Calculations on Pd4GeSe8 (R-3m) with r2SCAN yield a Drude plasma frequency of 3.18 eV, a Fermi-surface rms average of vF of 4.65 ×10⁵ m/s, a λ × ρ0 of 24.8 ×10⁻¹⁶ Ω m², a ħω_p,min of 3.15 eV, a maximum Drude plasma frequency of 3.20 eV and a ρλ along the most favorable axis of 24.5 ×10⁻¹⁶ Ω m².